DFT results

Compound, Space group, Case, Functional, Remark, Result
AgBiSeS, P63mc, -, r2SCAN+rVV10, -, mean electron effective mass 0.19 electron masses
PdSn6Bi2, P-62m, -, r2SCAN+rVV10, -, plasma frequency 4.68 eV; rms Fermi velocity 7.46 ×10⁵ m/s; resistivity times mean free path 18.0 ×10⁻¹⁶ Ω m²; lowest plasma frequency 4.59 eV; highest plasma frequency 4.87 eV; resistivity times mean free path along best axis 15.9 ×10⁻¹⁶ Ω m²
MgMoN2, P63/mmc, Al atom occupying a Mg lattice site (Al_Mg), r2SCAN with HSE06 band edges, further charges may be stable, transition level above valence band (+1/0) 1.20 eV; transition level below conduction band (+1/0) 0.04 eV
C16H14CdN6S4, P-1, -, r2SCAN+rVV10, -, mean Bader basin volume (Cd) 15.3 Å³; mean Bader basin volume (C) 10.7 Å³; mean Bader basin volume (N) 17.6 Å³; mean Bader basin volume (H) 5.5 Å³; mean Bader basin volume (S) 31.4 Å³
BaYAg10, Pmmm, -, r2SCAN meta-GGA, -, "electrons per atom (filled shells, Ba 5p) 6.0; band centre from the Fermi level (filled shells, Ba 5p) -14.08 eV; electrons per atom (filled shells, Y 4d) 1.9; band centre from the Fermi level (filled shells, Y 4d) -2.20 eV; electrons per atom (filled shells, Ag 4d) 9.9; band centre from the Fermi level (filled shells, Ag 4d) -4.92 eV"
ScIr2Ga, P4/mmm, -, r2SCAN meta-GGA, -, elastic constant (C11) 297 GPa; elastic constant (C12) 155 GPa; elastic constant (C13) 184 GPa; elastic constant (C33) 236 GPa; elastic constant (C44) 94.1 GPa; elastic constant (C66) 135 GPa
"cubic Ag(111) deposited on tetragonal Ga2Te5(121), fit 2", -, -, r2SCAN+rVV10, this method failed a lab check: work of separation, work of separation 1.09 J/m²
cubic BP(110) deposited on cubic AlAs(110), -, -, r2SCAN+rVV10, -, work of separation 1.58 J/m²; shortest distance across 2.07 Å; interface dipole 0.980 eV
Na2ZnSiS2Se2, Fmm2, "+2.4% biaxial strain parallel to (010), zero out-of-plane strain", DFT (PBEsol), without LO-TO splitting, highest zone-center phonon frequency 466 cm⁻¹
cubic Xe(110) deposited on hexagonal BeO(11-20), -, -, r2SCAN+rVV10, -, work of separation 0.13 J/m²; shortest distance across 3.46 Å; interface dipole -0.06 eV
TiV2W, P4/mmm, -, r2SCAN meta-GGA, -, interband ε2 (3 eV) 20; interband ε2 (5 eV) 12
Ca8Zn2Ga, C2/m, -, r2SCAN meta-GGA, -, elastic constant (C11) 40.3 GPa; elastic constant (C12) 13.0 GPa; elastic constant (C13) 15.8 GPa; elastic constant (C22) 49.6 GPa; elastic constant (C23) 17.6 GPa; elastic constant (C33) 45.0 GPa
RhIn3, P42/mnm, -, HSE06 with spin–orbit coupling, -, undoped conductivity over relaxation time (300 K) 160 ×10¹⁸ per Ω m s; undoped conductivity over relaxation time (600 K) 150 ×10¹⁸ per Ω m s; undoped conductivity over relaxation time (900 K) 150 ×10¹⁸ per Ω m s
(10-14) MnHfO3 surface, R-3, "O termination above 2 O, from the bulk band edges", HSE06 hybrid DFT, -, surface ionization energy 6.7 eV
RaSrHfSnO6, F-43m, -, HSE06 hybrid DFT, -, calculated least direct gap 5.57 eV; calculated band gap with spin-orbit coupling 5.57 eV; calculated least direct gap with spin-orbit coupling 5.57 eV
KNa2IrN2, Pnnm, -, r2SCAN shifted to the HSE06 gap, -, onset of direct absorption at 1 per μm 3.49 eV; calculated onset above band gap 0.16 eV; onset of direct absorption at 10 per μm 3.81 eV; direct absorption at 589 nm 0.00 per μm; efficiency of an ideal solar cell 0.5 μm thick by direct absorption 1.2 %